Computed values

Within GGA-PBEsol, Ga7As2Sb5 (R3m, No. 160) is found to have a bulk modulus K of 55 GPa.